Computed values

Ta2NbOs3Rh6 (space group C2/m); PET-OMAD-S (machine-learned potential); unit-cell volume: 343.9 Å³; number of formula units Z: 2; volume per atom: 14.33 Å³
zinc-blende GaSb (space group F-43m); PET-OMat-S (machine-learned potential); unit-cell volume (8 atoms): 240.1 Å³
InTa3N6 (space group Pna2_1); DFT-r2SCAN; unit-cell volume (Z = 4): 496.8 Å³; volume per atom: 12.42 Å³
BaSr2Ti3O9 (space group P-3m1); SevenNet-0 (machine-learned potential); unit-cell volume (Z = 1): 188.4 Å³
Pt3Ge2 (space group C2/m); DFT-PBEsol; unit-cell volume: 166.1 Å³; number of formula units Z: 2; volume per atom: 16.61 Å³
pyrochlore Lu2Ti2O7; DFT-HSE06; unit-cell volume (88 atoms): 997.9 Å³
BeZn2Hg2Te5 (space group P1); DFT-HSE06; unit-cell volume: 297.1 Å³; number of formula units Z: 1
V12Ni (space group R-3m); revTPSS; unit-cell volume (hexagonal axes, 39 atoms): 514.8 Å³
MgTi4N5 (space group Immm); PET-MAD-S 1.6 (machine-learned potential); unit-cell volume: 191.3 Å³; number of atoms in the cell: 20; volume per atom: 9.566 Å³
La3Y3Bi3Te2Se (space group Cm); DFT-r2SCAN; unit-cell volume (24 atoms): 767.9 Å³
Ta2GaC MAX phase (space group P6_3/mmc); DFT-PBEsol; unit-cell volume (Z = 2): 112.3 Å³
Ca2Sb (space group I4/mmm); r²SCAN+rVV10; unit-cell volume: 374.0 Å³; number of formula units Z: 4; volume per atom: 31.17 Å³
Gd2Cu2Tl (space group Cmmm); DFT-r2SCAN; unit-cell volume (10 atoms): 220.1 Å³
ZnVO(SeO3)2 (space group P2_1/c); r²SCAN+U; unit-cell volume (Z = 4): 620.8 Å³; volume per atom: 14.11 Å³
LaCu2Al9 (space group I41/amd); DFT-r2SCAN; unit-cell volume: 806.9 Å³; number of atoms in the cell: 48
MgYZn4 (space group P6/mmm); HISS; unit-cell volume: 112.2 Å³; number of atoms in the cell: 6
Ba3AgBi4O12 (space group Im-3m); DFT-r2SCAN; unit-cell volume (Z = 2): 641.6 Å³
Ba2AgFeS4 (space group P21/m); r²SCAN+rVV10; unit-cell volume: 400.2 Å³; number of atoms in the cell: 16
AlB2-type HfB2; CHGNet 0.3.0 (machine-learned potential); unit-cell volume (3 atoms): 29.95 Å³
ordered PbSe0.25S0.75 (space group Pm-3m); MACE-MPA-0 (machine-learned potential); unit-cell volume (8 atoms): 224.4 Å³
Tl3Mo2Br9 (space group P1); r²SCAN+rVV10; unit-cell volume: 416.2 Å³; number of atoms in the cell: 14
PdTeBr2 (space group P21/m); rVV10; unit-cell volume (8 atoms): 215.8 Å³; volume per atom: 26.98 Å³
Ti6HfNb2In3 (space group Cmmm); r²SCAN+rVV10+SOC; unit-cell volume: 442.7 Å³; number of atoms in the cell: 24; volume per atom: 18.45 Å³
Mg3SnSi2O8 (space group C2/m); DFT-HSE06; unit-cell volume (Z = 2): 338.5 Å³